{"compound": "TaMnAl intermetallic", "space_group": "Imma, orthorhombic", "method": "DFT (r2SCAN)", "largest spin moment within a sphere [μB]": 2.92, "best other order less best altermagnet [meV per magnetic atom]": -4.1}
{"compound": "Na4Sc3NpS8", "space_group": "R-3m", "method": "DFT (r2SCAN)", "largest spin moment within a sphere [μB]": 3.51}
{"compound": "Cu3(TeO3)2F2", "space_group": "C2/m", "method": "r²SCAN+U+rVV10", "largest spin moment within a sphere [μB]": 0.74}
{"compound": "MnAg4Au5 intermetallic", "space_group": "P4/mmm, tetragonal", "method": "DFT (r2SCAN)", "largest spin moment within a sphere [μB]": 4.28}
{"compound": "CaO4", "space_group": "P2/m, monoclinic", "method": "r²SCAN+rVV10", "largest spin moment within a sphere [μB]": 0.55}
{"compound": "Li4PbCoO6", "space_group": "C2", "method": "r²SCAN+U", "largest spin moment within a sphere [μB]": 1.06}
{"compound": "NbV2As3 (niobium vanadium arsenide)", "space_group": "Pmc21, orthorhombic", "method": "DFT (r2SCAN)", "largest spin moment within a sphere [μB]": 1.49, "mean spin splitting in the top 1 eV of filled states [eV]": 0.023, "mean spin splitting in the bottom 1 eV of empty states [eV]": 0.037, "largest spin polarisation of a current [%]": 9, "best other order less best altermagnet [meV per magnetic atom]": 10}
{"compound": "Mg14FeCrO16 (magnesium iron chromium oxide)", "space_group": "Pmmm, orthorhombic", "method": "r²SCAN+U", "largest spin moment within a sphere [μB]": 3.43}
{"compound": "SrAgC2O6", "space_group": "C2/c, monoclinic", "method": "DFT (r2SCAN)", "largest spin moment within a sphere [μB]": 0.29}
{"compound": "Cs2WSCl5", "space_group": "I4mm", "method": "r²SCAN+U+rVV10", "largest spin moment within a sphere [μB]": 0.66}
{"compound": "Mn2RuRh9 intermetallic", "space_group": "P4/mmm, tetragonal", "method": "DFT (r2SCAN)", "largest spin moment within a sphere [μB]": 3.74}
{"compound": "Mo2P3O12", "space_group": "P-1, triclinic", "method": "r²SCAN+U", "largest spin moment within a sphere [μB]": 1.12}
{"compound": "Cu2CrTe4 (copper chromium telluride)", "space_group": "I-42m, tetragonal", "method": "r²SCAN+rVV10", "largest spin moment within a sphere [μB]": 2.32}
{"compound": "MnIr3 intermetallic", "space_group": "I4/mmm, tetragonal", "method": "DFT (r2SCAN)", "largest spin moment within a sphere [μB]": 3.45}
{"compound": "IrCaBO5", "space_group": "P-1, triclinic", "method": "DFT (r2SCAN)", "largest spin moment within a sphere [μB]": 0.56, "best other order less best altermagnet [meV per magnetic atom]": -9.8}
{"compound": "CH3CoNa3O7P2", "space_group": "P21/m", "method": "r²SCAN+rVV10", "largest spin moment within a sphere [μB]": 2.53, "mean spin splitting in the top 1 eV of filled states [eV]": 0.002, "mean spin splitting in the bottom 1 eV of empty states [eV]": 0.00, "best other order less best altermagnet [meV per magnetic atom]": 0.0}
{"compound": "Ba2SrPuO6 (barium strontium plutonium oxide)", "space_group": "P21/c, monoclinic", "method": "r²SCAN+U", "largest spin moment within a sphere [μB]": 2.13, "best other order less best altermagnet [meV per magnetic atom]": -1.6}
{"compound": "La2ZnMnO6 (lanthanum zinc manganese oxide)", "space_group": "R-3, rhombohedral", "method": "r²SCAN+U", "largest spin moment within a sphere [μB]": 2.61}
{"compound": "FeIr6Zn intermetallic", "space_group": "P4/mmm, tetragonal", "method": "DFT (r2SCAN)", "largest spin moment within a sphere [μB]": 3.18}
{"compound": "Y5Mg3 intermetallic", "space_group": "P4/mmm, tetragonal", "method": "DFT (r2SCAN)", "largest spin moment within a sphere [μB]": 0.29}
{"compound": "Fe4AgAl5 intermetallic", "space_group": "P4/mmm, tetragonal", "method": "DFT (r2SCAN)", "largest spin moment within a sphere [μB]": 2.12}
{"compound": "La2Co4GaGe3 (lanthanum cobalt gallium germanide)", "space_group": "P-4m2, tetragonal", "method": "DFT (r2SCAN)", "largest spin moment within a sphere [μB]": 1.50}
{"compound": "YbNb3O6 (ytterbium niobium oxide)", "space_group": "P6322, hexagonal", "method": "DFT (r2SCAN)", "largest spin moment within a sphere [μB]": 0.58, "mean spin splitting in the top 1 eV of filled states [eV]": 0.008, "mean spin splitting in the bottom 1 eV of empty states [eV]": 0.004, "largest spin polarisation of a current [%]": 0.0, "best other order less best altermagnet [meV per magnetic atom]": -0.1}
{"compound": "CsMnInTe3 (cesium manganese indium telluride)", "space_group": "C2/c, monoclinic", "method": "r²SCAN+rVV10", "largest spin moment within a sphere [μB]": 4.32, "best other order less best altermagnet [meV per magnetic atom]": -31}